Calculated properties

We ran DFT (r2SCAN) on the (101) facet of YbGa₂Al₂ in I4/mmm, tetragonal (top layer Yb, then Al) and found that its workfunction is 2.73 eV.
We ran DFT (r2SCAN) on the (111) facet of LuNi₄Au in F4̄3m, cubic (top layer Au, then Ni) and found that its workfunction is 4.91 eV.